DFT results

## In2SnTe [R3m]
r²SCAN+rVV10 results
magnetic moment: 0.00 μB/formula unit